Computed values

- Ba6AgIn5 (Cmmm): r2SCAN plasma frequency ωp 3.06 eV, rms electron group velocity at EF 4.59 ×10⁵ m/s, electrical resistivity times electron MFP 27.4 ×10⁻¹⁶ Ω m², plasma frequency along the direction where it is lowest 2.99 eV, maximum plasma frequency 3.12 eV, ρλ product along the best axis 25.7 ×10⁻¹⁶ Ω m²
- hexagonal Nb3Se4 (P6_3/m): r2SCAN absorption cross section per particle volume (C_abs/V) for a small sphere immersed in water, 400 to 700 nm 12 μm²/μm³, absorption cross section per particle volume (C_abs/V) for a small sphere immersed in water, 700 to 1350 nm 3.5 μm²/μm³
- Ca2MgNiGa6 (P-3m1): r2SCAN size of the Mg NMR quadrupolar coupling CQ 3.95 MHz, Mg NQR frequency ν_NQR (highest line) 1.18 MHz, electric field gradient Vzz at Ni 0.45 ×10²¹ V/m², Ni quadrupolar asymmetry parameter ηQ 0.00, size of the Ni NMR quadrupolar coupling CQ 1.76 MHz, Ni NQR frequency ν_NQR (highest line) 0.879 MHz
- monoclinic Ag3AuF6 (P2_1/c): r2SCAN volume 15.0 Å3/atom
- tetragonal Tl2SnCl2F2 (I4/mmm): r2SCAN+rVV10 volume 24.7 Å3/atom
- monoclinic MgFe2Cr3O8 (Cm): r2SCAN+U theoretical electronic band gap 1.50 eV
- 1T-TiTe2: r2SCAN0 unit-cell edge length a 3.802 Å, lattice constant c 6.961 Å; vs observed: a = 3.777, c = 6.498 Å (CdI2 type, X-ray diffraction)
- cubic Zn4InGa (F-43m): r2SCAN shortest Zn–Zn distance 2.62 Å, shortest Zn–Ga distance 3.08 Å, shortest Zn–In distance 3.08 Å
- KNa2PO3S (Cm), -0.5% biaxial strain in the (001) plane: HSE06+BSE lowest direct exciton binding energy 1.107 eV, optical gap (lowest bright exciton) 4.675 eV, refractive index n at 589 nm with electron-hole interaction 1.808
- triclinic Nb4Pt5Sn5 (P1), Zn_{Pt} (7-fold site), 1 of 10 replaced: LDA (remark: doubtful: it includes the strain energy of another functional's geometry) substitutional energy 3.13 eV
- tetragonal ThMn4Al8 (I4/mmm): r2SCAN Th 6d electron count per atom (filled states) 3.2, EF-referenced center of mass of the occupied Th 6d partial DOS -2.83 eV, Th 5f electron count per atom (filled states) 0.5, EF-referenced center of mass of the occupied Th 5f partial DOS -1.57 eV, Mn 3d electron count per atom (filled states) 5.8, EF-referenced center of mass of the occupied Mn 3d partial DOS -2.59 eV
- cubic La2O3 (Ia-3): r2SCAN, of the electrons alone, at long wavelengths double refraction 0.000, optical index n 1.998; vs observed: La2O3 (P-3m1): refractive index 1.89 (at 2000 nm)
- Heusler Co2MnGa (Fm-3m), -0.8% uniaxial strain along [110]: PBEsol lowest q = 0 optical phonon frequency ν_opt (minus sign if imaginary) 231.4 cm⁻¹
- rhombohedral Sr8Bi3AsI4 (R-3m): r2SCAN+rVV10 formation energy relative to the convex hull 20 meV per atom, cohesion energy 3.52 eV/atom, volumetric mass density 5.07 g/cm³, energy of formation including the spin-orbit interaction -1.503 eV/atom
- monoclinic Ba2SrCaS4 (P2/m): r2SCAN (remark: doubtful) me* 0.45 mₑ
- trigonal Ba2CuZnO2Se2 (P3m1): r2SCAN bulk modulus K 55 GPa